DFT results

U$_{\mathrm{Pb}}$ in lead uranate (PbUO$_4$) in Pbcm was studied in r2SCAN with HSE06 band edges (remark: further charges may be stable), where its zero-phonon transition energy for electron capture by the q = +3 defect equals 1.59 eV, its d$_{FC}$ (electron capture, initial charge state +3) equals 0.59 eV, its mean phonon energy E$_{ph}$ for capture of an electron by the +3 charge state equals 45 meV, its HR factor S, lower limit (e⁻ capture, charge state +3) equals 13.2, its classical activation energy for non-radiative electron capture by a centre of charge +3 equals 0.42 eV and its emission peak energy for radiative electron capture in charge state +3 equals 1.00 eV.

Within r2SCAN with HSE06 band edges, Nb on Ti's site in TiGeO4 in P21/c (remark: further charges may be stable) is found to have an E$_{ZPL}$ (hole capture, initial charge 0) of 2.76 eV, a relaxation energy E$_{rel}$ (hole capture, initial charge 0) of 0.66 eV, a mean phonon energy E$_{ph}$ for capture of a hole by the 0 charge state of 86 meV, an emission peak energy for radiative hole capture in charge state 0 of 2.10 eV and an emission bandwidth at 300 K for hole capture by a center of charge 0 of 0.58 eV.

F on O's site in C15H15NO8 in P-1 (site 2i at 0.05 0.11 0.1) was studied in r2SCAN+rVV10 with HSE06 band edges, where its zero-phonon transition energy for electron capture by the q = +1 defect equals 1.94 eV and its classical activation energy for non-radiative electron capture by a centre of charge +1 equals 0.27 eV.

Ba$_{\mathrm{Rb}}$ in RbHfF$_5$ in Cmce was studied in r2SCAN with HSE06 band edges (remark: further charges may be stable), where its E$_{ZPL}$ (hole capture, initial charge 0) equals 7.39 eV, its relaxation energy E$_{rel}$ (hole capture, initial charge 0) equals 1.56 eV, its mean phonon energy E$_{ph}$ for capture of a hole by the 0 charge state equals 55 meV, its HR factor S, lower limit (h⁺ capture, charge state 0) equals 28.1, its classical energy barrier for hole capture by multiphonon emission at charge 0 equals 5.45 eV and its emission peak energy for radiative hole capture in charge state 0 equals 5.83 eV.

Sr vacancy in Sr4Se3S in R-3m (site 6c at 0 0 0.13) was studied in r2SCAN+rVV10 with HSE06 band edges, where its zero-phonon transition energy for electron capture by the q = -1 defect equals 2.18 eV, its d$_{FC}$ (electron capture, initial charge state -1) equals 0.47 eV, its mean phonon energy E$_{ph}$ for capture of an electron by the -1 charge state equals 20 meV, its HR factor S, lower limit (e⁻ capture, charge state -1) equals 23.4, its classical activation energy for non-radiative electron capture by a centre of charge -1 equals 1.53 eV and its emission peak energy for radiative electron capture in charge state -1 equals 1.70 eV.

Within r2SCAN+rVV10 with HSE06 band edges, Te$_{\mathrm{Hg}}$ in ordered Mg$_{0.5}$Hg$_{0.5}$Te in I$\bar{4}$2d (remark: further charges may be stable) is found to have a zero-phonon transition energy for electron capture by the q = +1 defect of 1.10 eV, a d$_{FC}$ (electron capture, initial charge state +1) of 0.47 eV, a mean phonon energy E$_{ph}$ for capture of an electron by the +1 charge state of 16 meV, a HR factor S, lower limit (e⁻ capture, charge state +1) of 28.7, a classical activation energy for non-radiative electron capture by a centre of charge +1 of 0.21 eV and an emission peak energy for radiative electron capture in charge state +1 of 0.63 eV.

N on O's site in BiCuW2O8 in P-1 (site 2i at 0.46 0.3 0.52) was studied in r2SCAN with HSE06 band edges (remark: further charges may be stable), where its zero-phonon transition energy for electron capture by the q = 0 defect equals 1.78 eV, its d$_{FC}$ (electron capture, initial charge state 0) equals 0.54 eV, its mean phonon energy E$_{ph}$ for capture of an electron by the 0 charge state equals 45 meV, its classical activation energy for non-radiative electron capture by a centre of charge 0 equals 0.72 eV, its emission peak energy for radiative electron capture in charge state 0 equals 1.24 eV and its emission FWHM at 300 K for electron capture in charge state 0 equals 0.44 eV.

Within r2SCAN with HSE06 band edges, Li on Mg's site in Mg2SiO4 in Cmc21 (site 4a at 0 0.36 0.17) (remark: further charges may be stable) is found to have a zero-phonon transition energy for electron capture by the q = 0 defect of 5.24 eV, a d$_{FC}$ (electron capture, initial charge state 0) of 1.59 eV, a mean phonon energy E$_{ph}$ for capture of an electron by the 0 charge state of 75 meV, a HR factor S, lower limit (e⁻ capture, charge state 0) of 21.3, a classical activation energy for non-radiative electron capture by a centre of charge 0 of 2.11 eV and an emission peak energy for radiative electron capture in charge state 0 of 3.66 eV.

Within r2SCAN with HSE06 band edges, N on O's site in AgIr(SO4)2 in C2/m (site 8j at 0.02 0.26 0.29) is found to have an E$_{ZPL}$ (hole capture, initial charge -1) of 1.83 eV, a relaxation energy E$_{rel}$ (hole capture, initial charge -1) of 0.63 eV, a mean phonon energy E$_{ph}$ for capture of a hole by the -1 charge state of 75 meV, a classical energy barrier for hole capture by multiphonon emission at charge -1 of 0.58 eV, an emission peak energy for radiative hole capture in charge state -1 of 1.20 eV and an emission bandwidth at 300 K for hole capture by a center of charge -1 of 0.54 eV.

Within r2SCAN with HSE06 band edges, S$_{\mathrm{N}}$ in Ca$_3$VN$_3$ in Cmcm (site 8g at 0.19 0.62 0.25) is found to have an E$_{ZPL}$ (hole capture, initial charge 0) of 1.00 eV, a relaxation energy E$_{rel}$ (hole capture, initial charge 0) of 0.36 eV, a mean phonon energy E$_{ph}$ for capture of a hole by the 0 charge state of 63 meV, a HR factor S, lower limit (h⁺ capture, charge state 0) of 5.8, a classical energy barrier for hole capture by multiphonon emission at charge 0 of 0.29 eV and an emission peak energy for radiative hole capture in charge state 0 of 0.64 eV.

Within r2SCAN with HSE06 band edges, F on O's site in Li2PdO2 in Immm is found to have an E$_{ZPL}$ (hole capture, initial charge 0) of 1.67 eV, a relaxation energy E$_{rel}$ (hole capture, initial charge 0) of 0.69 eV, a mean phonon energy E$_{ph}$ for capture of a hole by the 0 charge state of 49 meV, a HR factor S, lower limit (h⁺ capture, charge state 0) of 14.2, a classical energy barrier for hole capture by multiphonon emission at charge 0 of 0.35 eV and an emission peak energy for radiative hole capture in charge state 0 of 0.99 eV.

Ir$_{\mathrm{In}}$ in indium gallium zinc oxide (ZnInGaO$_4$) in R3m was studied in HSE06, where its E$_{ZPL}$ (hole capture, initial charge 0) equals 1.79 eV, its relaxation energy E$_{rel}$ (hole capture, initial charge 0) equals 0.70 eV, its mean phonon energy E$_{ph}$ for capture of a hole by the 0 charge state equals 64 meV, its HR factor S, lower limit (h⁺ capture, charge state 0) equals 10.9, its classical energy barrier for hole capture by multiphonon emission at charge 0 equals 0.42 eV and its emission peak energy for radiative hole capture in charge state 0 equals 1.09 eV.

Within r2SCAN+rVV10 with HSE06 band edges, S$_{\mathrm{O}}$ in C$_{14}$H$_{14}$N$_{12}$O$_6$Zn in P$\bar{1}$ (site 2i at 0.06 0.77 0.06) is found to have a zero-phonon transition energy for electron capture by the q = +1 defect of 3.62 eV, a d$_{FC}$ (electron capture, initial charge state +1) of 0.49 eV, a mean phonon energy E$_{ph}$ for capture of an electron by the +1 charge state of 78 meV, an emission peak energy for radiative electron capture in charge state +1 of 3.13 eV and an emission FWHM at 300 K for electron capture in charge state +1 of 0.49 eV.

V$_{\mathrm{O}}$ in double perovskite Ba$_2$TmNbO$_6$ was studied in r2SCAN with HSE06 band edges (remark: further charges may be stable), where its E$_{ZPL}$ (hole capture, initial charge +1) equals 3.37 eV, its relaxation energy E$_{rel}$ (hole capture, initial charge +1) equals 1.06 eV, its mean phonon energy E$_{ph}$ for capture of a hole by the +1 charge state equals 52 meV, its HR factor S, lower limit (h⁺ capture, charge state +1) equals 20.3, its classical energy barrier for hole capture by multiphonon emission at charge +1 equals 1.25 eV and its emission peak energy for radiative hole capture in charge state +1 equals 2.30 eV.

W$_{\mathrm{i}}$ in Zn$_2$WO$_4$ in C2/c was studied in r2SCAN with HSE06 band edges (remark: further charges may be stable), where its zero-phonon transition energy for electron capture by the q = +3 defect equals 1.56 eV, its d$_{FC}$ (electron capture, initial charge state +3) equals 0.44 eV, its mean phonon energy E$_{ph}$ for capture of an electron by the +3 charge state equals 38 meV, its classical activation energy for non-radiative electron capture by a centre of charge +3 equals 0.71 eV, its emission peak energy for radiative electron capture in charge state +3 equals 1.12 eV and its emission FWHM at 300 K for electron capture in charge state +3 equals 0.39 eV.

Within r2SCAN with HSE06 band edges, Al on Si's site in NaLi3SiO4 in I41/a (remark: further charges may be stable) is found to have a zero-phonon transition energy for electron capture by the q = 0 defect of 4.12 eV, a d$_{FC}$ (electron capture, initial charge state 0) of 1.39 eV, a mean phonon energy E$_{ph}$ for capture of an electron by the 0 charge state of 70 meV, a HR factor S, lower limit (e⁻ capture, charge state 0) of 19.9, a classical activation energy for non-radiative electron capture by a centre of charge 0 of 1.35 eV and an emission peak energy for radiative electron capture in charge state 0 of 2.73 eV.